monoclinic ZrNbIr$_{10}$ (space group C2/m, No. 12) by DFT (PBEsol) → volume of the conventional unit cell 352.1 Å³, number of atoms in the cell 24
cubic Pd$_3$ThTe$_4$ (space group Pm$\bar{3}$n, No. 223) by r2SCAN+rVV10 → volume of the conventional unit cell 418.4 Å³, number of formula units Z 2, volume per atom 26.15 Å³
BiN2F5 (space group Immm) by r2SCAN+D3(BJ) → volume of the conventional unit cell (Z = 2) 271.5 Å³, volume per atom 16.97 Å³
orthorhombic Cs$_3$KPd$_2$H$_4$ (space group Amm2, No. 38) by vdW-DF3-opt1 → volume of the conventional unit cell (20 atoms) 479.3 Å³
Ba2ZnNbO6 (space group Fm-3m) by r2SCAN meta-GGA → volume of the conventional unit cell (40 atoms) 542.8 Å³
orthorhombic Sr$_2$Si$_5$N$_8$ (space group Pmn2$_1$, No. 31) by OFR2 → volume of the conventional unit cell (30 atoms) 365.1 Å³
Sc6S5 (space group C2/m) by r2SCAN meta-GGA → volume of the conventional unit cell (Z = 2) 410.5 Å³
Pb2Br2ICl (space group Pm) by r2SCAN+rVV10 → volume of the conventional unit cell 216.3 Å³, number of formula units Z 1, volume per atom 36.05 Å³